Mg<sub>23</sub>RuY<sub>6</sub> (space group Fm-3m, No. 225) | r²SCAN | ratio of absorption cross-section to particle volume for a small sphere suspended in water at wavelengths of 400 to 700 nm: 15 μm²/μm³ | ratio of absorption cross-section to particle volume for a small sphere suspended in water at wavelengths of 700 to 1350 nm: 3.2 μm²/μm³
CaCl2-type Br<sub>2</sub>Ca (space group Pnnm, No. 58) | DFT-LDA | E<sub>f</sub>: -2.06 eV/atom [experiment: formation enthalpy -682.8 kJ/mol, or -2.359 eV/atom]
BEuO<sub>3</sub> (space group P2<sub>1</sub>/m, No. 11) | r²SCAN (remark: the magnetic order is undecided) | maximum atomic magnetic moment μ<sub>max</sub>: 6.00 μB | magnetization: 0.00 T | energy gain of the FM state over the most stable alternative spin configuration: -1 meV per magnetic atom
NiGeF6 (space group R-3) | r2SCAN+U | net magnetization: 0.00 Bohr magnetons per atom
cubic Na(110) on tetragonal Ta<sub>2</sub>Ni(110), lattice match 2 | r2SCAN+rVV10 | work per unit area to separate the interface into two free surfaces: 1.49 J m-2 | shortest interfacial contact distance: 3.08 Å | contact potential difference Φ(Na) − Φ(Ta<sub>2</sub>Ni): -1.13 eV
AlAsIn<sub>3</sub>P<sub>3</sub> (space group Pmm2, No. 25) | r²SCAN | length of lattice vector a: 4.124 Å | unit-cell parameter b: 4.137 Å | c-axis length: 11.71 Å | volumetric mass density: 4.484 g/cm^3 | average nearest-neighbor distance ⟨d<sub>NN</sub>⟩: 2.506 Å
N<sub>4</sub>TiZr<sub>3</sub> (space group C2/m, No. 12) | r²SCAN | superconducting gap variation across the Fermi surface (r2SCAN, SOC-corrected where applicable): 41 % | λ<sub>L</sub> (clean limit): 36 nm | r2SCAN superconducting coherence length in the clean limit, including any spin-orbit correction: 47 nm | electron–phonon coupling constant times mean square phonon energy (r2SCAN, including any spin–orbit correction): 1119 meV² | ω<sub>log</sub> (r2SCAN, with any SOC correction): 28.0 meV
NbReSi (space group P-62m, No. 189) | r²SCAN | principal component of the electric field gradient at the niobium site: 7.48 ×10²¹ V/m² | asymmetry parameter of the electric field gradient at Nb: 0.05 | Nb quadrupolar coupling constant C<sub>Q</sub> (absolute value): 57.8 MHz | highest NQR transition frequency for Nb: 9.64 MHz | principal component of the electric field gradient at the rhenium site: 16.9 ×10²¹ V/m² | asymmetry parameter of the electric field gradient at Re: 0.07
CaCl<sub>2</sub>Co<sub>4</sub>O<sub>12</sub>Te<sub>4</sub> (space group C2/c, No. 15) | r2SCAN+U+rVV10 | 3d-projected electron count per Co site in the occupied bands: 7.2 | VBM-referenced center of mass of the occupied Co 3d partial DOS: -2.62 eV | 5s-projected electron count per Te site in the occupied bands: 1.3 | VBM-referenced center of mass of the occupied Te 5s partial DOS: -8.78 eV | 5p-projected electron count per Te site in the occupied bands: 1.9 | VBM-referenced center of mass of the occupied Te 5p partial DOS: -4.69 eV
Ge<sub>3</sub>Ir<sub>2</sub> (space group R-3c, No. 167) | r²SCAN | DOS at E<sub>F</sub> with SOC: 0.57 per eV per atom
Au<sub>2</sub>La<sub>5</sub>N<sub>2</sub> (space group Ima2, No. 46) | r2SCAN+rVV10 | D(E<sub>F</sub>): 0.67 per eV per atom
AgGaMg<sub>6</sub> (space group I4/mmm, No. 139) | GGA-PBEsol | bulk modulus K: 45 GPa
Al<sub>5</sub>CuPd<sub>6</sub> (space group Immm, No. 71) | r²SCAN | wavelength of the reflectance dip: 410 nm | reflectance at the dip minimum: 23 %
Pt<sub>3</sub>S<sub>3</sub>Se<sub>7</sub>V<sub>2</sub> (space group Cm, No. 8), 2D sheet, 1 layer | r2SCAN+D3(BJ) | cleaving energy: 0.43 J m-2
Ir<sub>3</sub>Sc<sub>2</sub>Zn (space group P-3m1, No. 164) | GGA-PBEsol | lowest zone-center optical phonon frequency (negative if imaginary): 113.7 cm^-1 | ρ<sub>ph</sub>(300 K) in the ab plane: 4.718 uOhm cm | phonon-limited electrical resistivity ρ<sub>c</sub> at room temperature: 4.397 uOhm cm | EPC constant λ: 0.144 | electronic mean free path at room temperature: 27.40 nm
AgAl (space group P213) | HSE (remark: without LO-TO splitting) | ω<sub>max</sub>(Γ): 273 cm^-1